{"compound": "Sc2WO6", "space_group": "P312", "method": "r2SCAN+U", "total spin moment [μB/formula unit]": 0.00}
{"compound": "KSn2Te3", "space_group": "No. 164", "method": "r2SCAN", "total spin moment [μB/formula unit]": 0.00}
{"compound": "BaBi3Ge3As5O24", "space_group": "No. 143", "method": "HSE06", "total spin moment [μB/formula unit]": 0.00}
{"compound": "ZnNi2O4 spinel", "method": "LDA", "total spin moment [μB/formula unit]": 1.98}
{"compound": "NbCuGa", "space_group": "No. 38", "method": "r2SCAN", "total spin moment [μB/formula unit]": 0.00}
{"compound": "BaTi2P2O", "space_group": "P4/mmm", "method": "r2SCAN", "total spin moment [μB/formula unit]": 0.00}
{"compound": "ReOs3Si4", "space_group": "No. 146", "method": "r2SCAN", "total spin moment [μB/formula unit]": 0.00}
{"compound": "Sr3SnN", "space_group": "No. 221", "method": "r2SCAN+rVV10", "total spin moment [μB/formula unit]": 0.4}
{"compound": "K3V5O14", "space_group": "No. 157", "method": "r2SCAN", "total spin moment [μB/formula unit]": 0.00}
{"compound": "Cs3Ag2LaF9", "space_group": "No. 164", "method": "r2SCAN", "total spin moment [μB/formula unit]": 1.00}
{"compound": "Ir3S8", "space_group": "No. 148", "method": "r2SCAN", "total spin moment [μB/formula unit]": 0.00}
{"compound": "Li2Mn2(PO4)3", "space_group": "No. 2", "method": "r2SCAN+U", "total spin moment [μB/formula unit]": 0.00}
{"compound": "NaCeSi2N4", "space_group": "No. 82", "method": "PBE", "total spin moment [μB/formula unit]": 1.00}
{"compound": "RbAlS2", "space_group": "No. 82", "method": "r2SCAN+rVV10", "total spin moment [μB/formula unit]": 0.00}
{"compound": "LiMnIrO6", "space_group": "No. 149", "method": "HSE06", "remark": "doubtful; another spin order may be lower", "total spin moment [μB/formula unit]": 1.00}
{"compound": "double perovskite Ca2CrSbO6", "method": "r2SCAN+U+rVV10", "total spin moment [μB/formula unit]": 3.0}
{"compound": "Mn4Al4Si3", "space_group": "I4/mmm", "method": "r2SCAN", "total spin moment [μB/formula unit]": 0.00}
{"compound": "SbSeI", "space_group": "No. 62", "method": "r2SCAN+rVV10", "total spin moment [μB/formula unit]": 0.00}
{"compound": "Fe9PtSn2", "space_group": "Cmmm", "method": "PBE", "remark": "another spin order may be lower", "total spin moment [μB/formula unit]": 21.01}
{"compound": "KMo3O6(PO4)2", "space_group": "No. 11", "method": "r2SCAN+U", "total spin moment [μB/formula unit]": 1.0}
{"compound": "K2Be3S4", "space_group": "No. 21", "method": "PBE", "total spin moment [μB/formula unit]": 0.00}
{"compound": "SrFeSiO2", "space_group": "No. 123", "method": "r2SCAN", "remark": "another spin order may be lower", "total spin moment [μB/formula unit]": 2.55}
{"compound": "BiFeO3", "space_group": "R3m", "method": "revPBE", "remark": "other calculations of this phase find no net moment", "total spin moment [μB/formula unit]": 3.31}
{"compound": "CuBF4", "space_group": "No. 82", "method": "HSE06", "total spin moment [μB/formula unit]": 0.00}
{"compound": "GeSi39C40", "space_group": "No. 156", "method": "r2SCAN", "total spin moment [μB/formula unit]": 0.00}
{"compound": "Ca23PtSb8(BO3)8", "space_group": "No. 143", "method": "r2SCANh", "remark": "the magnetic order is undecided", "total spin moment [μB/formula unit]": 0.67}
{"compound": "LiMgSn", "space_group": "F-43m", "method": "r2SCAN", "total spin moment [μB/formula unit]": 0.00}
{"compound": "TiPt", "space_group": "No. 63", "method": "r2SCAN", "total spin moment [μB/formula unit]": 0.00}
{"compound": "FeAgCu2", "space_group": "No. 119", "method": "HSEsol", "remark": "another spin order may be lower", "total spin moment [μB/formula unit]": 3.39}
{"compound": "Li3CaCuTe3", "space_group": "I-4m2", "method": "r2SCAN+rVV10", "total spin moment [μB/formula unit]": 0.00}
{"compound": "MgAu2", "space_group": "No. 139", "method": "r2SCAN", "total spin moment [μB/formula unit]": 0.00}
{"compound": "Fe10SiGe", "space_group": "No. 12", "method": "LDA", "remark": "another spin order may be lower", "total spin moment [μB/formula unit]": 18.31}